Calculated properties

CaHfNi2 (space group P4/mmm) by PET-OMat-S (machine-learned potential) → minimum optical phonon frequency ω_min at the Γ point (imaginary modes negative) 89.98 cm-1
Br2I2Sn (space group C2/c), under 4.5 GPa pressure by SevenNet-0+D3(BJ) (machine-learned potential) → minimum optical phonon frequency ω_min at the Γ point (imaginary modes negative) 27.78 cm-1